First-principles data

At the r2SCAN level, monoclinic Sc2Mn2RuSn (C2/m) shows a volume of the unit cell of 208.7 Å³, a number of formula units Z of 2 and a volume per atom of 17.39 Å³.
According to r2SCAN, cubic MnF3 (manganese trifluoride) (Pm-3m) has a volume of the unit cell (Z = 1) of 55.97 Å³ and a volume per atom of 13.99 Å³.
At the WC level, tetragonal SnSi5 (I-4m2) shows a volume of the unit cell (Z = 2) of 265.4 Å³ and a volume per atom of 22.11 Å³.
At the r2SCAN+rVV10 level, tetragonal VMoCo8 (P4/m) (remark: doubtful) shows a volume of the unit cell (10 atoms) of 113.6 Å³ and a volume per atom of 11.36 Å³.
According to r2SCAN, monoclinic Ni3PtGe4 (Pm) has a volume of the unit cell (Z = 1) of 113.0 Å³.
According to r2SCAN, Ti5Co3Al2 (P4/mmm) has a volume of the unit cell of 144.8 Å³ and a number of atoms in the cell of 10.
According to r2SCAN, orthorhombic Ba2ThO4 (Pbam) has a volume of the unit cell of 270.5 Å³ and a number of formula units Z of 2.
At the r2SCAN+rVV10 level, rhombohedral Y8Si3Te3S (R-3m) shows a volume of the unit cell (hexagonal axes) of 1244 Å³ and a number of atoms in the cell of 45.
According to r2SCAN+SOC, tetragonal Nb4Pt5Pd (P4/mmm) has a volume of the unit cell (10 atoms) of 159.4 Å³.
At the r2SCAN level, cubic ScPtCuTl (F-43m) shows a volume of the unit cell (16 atoms) of 278.9 Å³ and a volume per atom of 17.43 Å³.
At the r2SCAN level, orthorhombic ScMoGa (Imma) shows a volume of the unit cell (Z = 4) of 210.8 Å³.
According to SevenNet-l3i5 (machine-learned potential), YLu2AlN4 (R3m) has a volume of the unit cell (hexagonal axes) of 300.8 Å³, a number of atoms in the cell of 24 and a volume per atom of 12.53 Å³.